r2SCAN+rVV10 gives Be2ScCN (P3m1, No. 156) a unit-cell volume (5 atoms) of 43.15 Å³.